With DFT-r2SCAN, we obtain for Sr5MgGa2 (I4/mcm) an energy above hull of 18 meV/atom, a cohesive energy of 2.31 eV/atom, a states at Fermi level of 0.86 per eV per atom, an unenhanced Sommerfeld coefficient of 16.24 mJ/(mol K²) and a density of 3.24 g/cm³.
Calculations on tetragonal YVO4 (I4_1/amd) with PET-OMAD-S (machine-learned potential) yield a mean linear thermal expansion coefficient at 300 K of 4.066 10⁻⁶/K, a mean Grüneisen parameter at 300 K of 0.679, a heat capacity at constant pressure at 300 K of 112.20 J/(mol K) and an entropy at 298.15 K of 116.16 J/(mol K). Experiment gives YVO4 (I41/amd) a linear thermal expansion coefficient of 7.3 10⁻⁶/K and a heat capacity of 115 J/(mol K) (zircon, 298 K).
With PBEsol+DMFT, we obtain for the tetragonal NiAl5(110) surface (P4/mmm) (3.9 Å film) an electronic heat capacity coefficient γ of 5.214 mJ/(mol K²).
With PBEsol+DMFT, we obtain for monoclinic ZrMoS4 (Pm) an electronic heat capacity coefficient γ of 12.324 mJ/(mol K²).
With PBEsol+DMFT, we obtain for cubic Ru6PtPd (Fm-3m) an electronic heat capacity coefficient γ of 27.504 mJ/(mol K²).
Calculations on tetragonal TaNiIrGa (I-4m2) with DFT-r2SCAN yield an energy above hull of 34 meV/atom, a cohesive energy of 6.15 eV/atom, a states at Fermi level of 0.10 per eV per atom, an unenhanced Sommerfeld coefficient of 1.00 mJ/(mol K²), a density of 14.65 g/cm³ and a formation energy with spin-orbit coupling of -0.506 eV/atom.
With DFT-r2SCAN, we obtain for tetragonal MgIn5Ga2 (I4/mmm) an energy above hull of 114 meV/atom, a cohesive energy of 2.37 eV/atom, a states at Fermi level of 0.46 per eV per atom, an unenhanced Sommerfeld coefficient of 8.64 mJ/(mol K²) and a density of 6.43 g/cm³.
Calculations on half-Heusler TaCoSn with PET-OMAD-S (machine-learned potential) yield a lowest optical phonon at the zone centre (negative if imaginary) of 182.8 cm⁻¹, a mean linear thermal expansion coefficient at 300 K of 7.614 10⁻⁶/K, a mean Grüneisen parameter at 300 K of 1.715, a heat capacity at constant pressure at 300 K of 70.59 J/(mol K) and an entropy at 298.15 K of 94.14 J/(mol K).
With DFT-r2SCAN, we obtain for HfTiIrCu (F-43m) an energy above hull of 94 meV/atom, a cohesive energy of 6.07 eV/atom, a states at Fermi level of 0.85 per eV per atom, an unenhanced Sommerfeld coefficient of 7.96 mJ/(mol K²), a density of 12.56 g/cm³ and a formation energy with spin-orbit coupling of -0.560 eV/atom.
With r2SCAN+rVV10, we obtain for a-Ge–Te–Se (26 at.% Ge, 34 at.% Te and 40 at.% Se) (remark: a learned potential made the glass) a vibrational entropy at 300 K of 5.26 k_B per atom and a zero-point energy of 24.5 meV/atom.
Calculations on cubic NiSn2 (Fm-3m) with PBEsol+DMFT yield an electronic heat capacity coefficient γ of 3.198 mJ/(mol K²).
Calculations on tetragonal MnRh14Pt (P4/mmm) with DFT-r2SCAN yield an energy above hull of 31 meV/atom, a cohesive energy of 5.38 eV/atom, a states at Fermi level of 1.17 per eV per atom, an unenhanced Sommerfeld coefficient of 44.3 mJ/(mol K²), a density of 12.69 g/cm³ and a formation energy with spin-orbit coupling of -0.065 eV/atom.
With r2SCAN+rVV10, we obtain for amorphous hafnium titanium oxide (Ti/(Hf+Ti) = 0.48) (remark: a learned potential made the glass) a vibrational entropy at 300 K of 2.26 k_B per atom and a zero-point energy of 71.3 meV/atom.
With PBEsol+DMFT, we obtain for tetragonal Mg3RhCd2 (P4/mmm) an electronic heat capacity coefficient γ of 3.996 mJ/(mol K²).
With DFT-r2SCAN, we obtain for tetragonal ZrAu5Zn4 (P4/mmm) an energy above hull of 27 meV/atom, a cohesive energy of 3.18 eV/atom, a states at Fermi level of 0.30 per eV per atom, an unenhanced Sommerfeld coefficient of 7.1 mJ/(mol K²), a density of 13.51 g/cm³ and a formation energy with spin-orbit coupling of -0.327 eV/atom.
Calculations on CdSnF6 (R-3) with DFT-r2SCAN yield a vibrational entropy (50 K) of 28.0 J/(mol K), a vibrational entropy (100 K) of 75.2 J/(mol K), a vibrational entropy (200 K) of 158.4 J/(mol K), a vibrational entropy (298 K) of 221.6 J/(mol K), a vibrational entropy (600 K) of 348.8 J/(mol K) and a vibrational entropy (1000 K) of 447.2 J/(mol K).
Calculations on tetragonal ScTi2Ru3 (P4/mmm) with r2SCAN, harmonic, at constant volume yield a harmonic heat capacity at 298 K by r2SCAN of 136.8 J/(mol K).
Calculations on β1-NiZn (P4/mmm) with DFT-r2SCAN yield an energy above hull of 11 meV/atom, a cohesive energy of 3.31 eV/atom, a states at Fermi level of 0.45 per eV per atom, an unenhanced Sommerfeld coefficient of 2.10 mJ/(mol K²) and a density of 8.91 g/cm³.
Calculations on monoclinic MoAs2 (C2/m) (at 20 GPa) with DFT-r2SCAN yield a lowest optical phonon at the zone centre (negative if imaginary) of 159.3 cm⁻¹, a mean linear thermal expansion coefficient at 300 K of 4.743 10⁻⁶/K, a mean Grüneisen parameter at 300 K of 1.363, a heat capacity at constant pressure at 300 K of 68.43 J/(mol K) and an entropy at 298.15 K of 77.16 J/(mol K).
Calculations on monoclinic Na3Y2ScSe6 (C2/m) with r2SCAN+rVV10 yield an isochoric heat capacity (50 K) of 96 J/(mol K), an isochoric heat capacity (100 K) of 209 J/(mol K), an isochoric heat capacity (200 K) of 271 J/(mol K), an isochoric heat capacity (298 K) of 286 J/(mol K), an isochoric heat capacity (600 K) of 296 J/(mol K) and an isochoric heat capacity (1000 K) of 298 J/(mol K).
With DFT-r2SCAN, we obtain for rhombohedral LaRhIr2Ga4 (R-3m) an energy above hull of 69 meV/atom, a cohesive energy of 5.07 eV/atom, a states at Fermi level of 0.36 per eV per atom, an unenhanced Sommerfeld coefficient of 6.72 mJ/(mol K²), a density of 10.85 g/cm³ and a formation energy with spin-orbit coupling of -0.686 eV/atom.
Calculations on ReBr2Cl3 (P-1) with r2SCAN+rVV10 yield an energy above hull of 0.0 meV/atom, a cohesive energy of 3.14 eV/atom, a states at Fermi level of 0.49 per eV per atom, an unenhanced Sommerfeld coefficient of 6.96 mJ/(mol K²), a density of 4.84 g/cm³ and a formation energy with spin-orbit coupling of -0.654 eV/atom.
With DFT-r2SCAN, we obtain for monoclinic ordered Sc3GeTe0.5S1.5 (C2/m) an energy above hull of 52 meV/atom, a cohesive energy of 5.17 eV/atom, a states at Fermi level of 0.30 per eV per atom, an unenhanced Sommerfeld coefficient of 4.20 mJ/(mol K²), a density of 4.38 g/cm³ and a formation energy with spin-orbit coupling of -1.585 eV/atom.
With DFT-r2SCAN, we obtain for BaPdAuGa2 (P4/nmm) an energy above hull of 62 meV/atom, a cohesive energy of 3.69 eV/atom, a states at Fermi level of 0.57 per eV per atom, an unenhanced Sommerfeld coefficient of 6.75 mJ/(mol K²), a density of 8.74 g/cm³ and a formation energy with spin-orbit coupling of -0.646 eV/atom.
Calculations on Sc4GaSnO (Cmcm) with DFT-r2SCAN yield an energy above hull of 65 meV/atom, a cohesive energy of 4.95 eV/atom, a states at Fermi level of 0.53 per eV per atom, an unenhanced Sommerfeld coefficient of 8.68 mJ/(mol K²), a density of 4.69 g/cm³ and a formation energy with spin-orbit coupling of -1.375 eV/atom.
With DFT-r2SCAN, we obtain for tetragonal Mg4AgAu5 (P4/mmm) an energy above hull of 6 meV/atom, a cohesive energy of 3.19 eV/atom, a states at Fermi level of 0.26 per eV per atom, an unenhanced Sommerfeld coefficient of 6.2 mJ/(mol K²), a density of 11.3 g/cm³ and a formation energy with spin-orbit coupling of -0.507 eV/atom.
With DFT-r2SCAN, we obtain for MnRu5Al4 (P4/mmm) an energy above hull of 25 meV/atom, a cohesive energy of 5.51 eV/atom, a states at Fermi level of 0.62 per eV per atom, an unenhanced Sommerfeld coefficient of 14.6 mJ/(mol K²) and a density of 8.37 g/cm³.
Calculations on trigonal MoVC2 (P-3m1) with PBEsol+DMFT yield an electronic heat capacity coefficient γ of 9.412 mJ/(mol K²).
Calculations on tetragonal ScTiN2 (P4/mmm) with PBEsol+DMFT yield an electronic heat capacity coefficient γ of 3.164 mJ/(mol K²).
Calculations on Ta6CoGa2 (P-62m) with DFT-r2SCAN yield an energy above hull of 22 meV/atom, a cohesive energy of 6.71 eV/atom, a states at Fermi level of 0.52 per eV per atom, an unenhanced Sommerfeld coefficient of 10.98 mJ/(mol K²), a density of 14.43 g/cm³ and a formation energy with spin-orbit coupling of -0.260 eV/atom.
With PBEsol+DMFT, we obtain for A15 Cr3Pt (Pm-3n) an electronic heat capacity coefficient γ of 24.192 mJ/(mol K²).
Calculations on Y3MgNi (P21/m) with DFT-r2SCAN yield an energy above hull of 66 meV/atom, a cohesive energy of 3.88 eV/atom, a states at Fermi level of 0.69 per eV per atom, an unenhanced Sommerfeld coefficient of 8.10 mJ/(mol K²) and a density of 4.34 g/cm³.